DFT results

Task: estimate the r2SCAN+U result for K2Cu2IrO6 (R-3m).
Answer: plasma frequency ω_p 2.06 eV, v_F,rms 2.63 ×10⁵ m/s, resistivity–mean free path product (ρλ) 32.0 ×10⁻¹⁶ Ω m², minimum unscreened plasma frequency 0.38 eV, largest principal plasma frequency 2.51 eV and ρλ product along the best axis 21.6 ×10⁻¹⁶ Ω m²

Task: estimate the DFT (r2SCAN) result for triclinic CrCoIr3 (No. 2).
Answer: Bader volume averaged over Cr sites 9.1 Å^3, Bader volume averaged over Co sites 9.9 Å^3 and Bader volume averaged over Ir sites 15.8 Å^3

Q: What does r2SCAN+U give for monoclinic RbPu(AsO4)2 (No. 12)?
A: The site-projected magnetic moment of Pu is 2.80 μB.

Q: What does DFT (r2SCAN) give for hexagonal Ti4GeSiC2 (No. 187)?
A: The unscreened Drude plasma frequency ħω_p is 4.43 eV, the minimum unscreened plasma energy over polarizations is 3.43 eV, the ħω of the lowest plasmon is 17.40 eV, the solar absorptance at zero transmittance is 47 %, the light transmittance τ_v of a 10 nm layer is 25 % and the width of the hyperbolic region is 0.00 eV.

Task: estimate the hybrid DFT (HSE06) result for TlFeCl4 (P21/m).
Answer: calculated min. direct gap 3.11 eV and calculated SOC-corrected band gap 3.04 eV

Q: What does hybrid DFT (HSE06) give for WMoRuIr5 (Pmm2)?
A: The calculated band gap is 0.00 eV.

Task: estimate the r2SCAN+U+rVV10 result for Cs2WI2Cl4 (I4/mmm).
Answer: electric field gradient V_zz at I 43.3 ×10²¹ V/m², η_Q(I) 0.00, I quadrupolar coupling constant C_Q (absolute value) 720 MHz, highest pure quadrupole resonance frequency of iodine 216 MHz, electric field gradient V_zz at Cl 11.5 ×10²¹ V/m² and η_Q(Cl) 0.56

Q: What does DFT (r2SCAN) give for tetragonal Sr2Au4Zn3Ge (No. 115)?
A: The 4p-projected electron count per Ge site in the occupied bands is 3.5 and the band center ε_4p − E_F of occupied Ge states is -3.06 eV.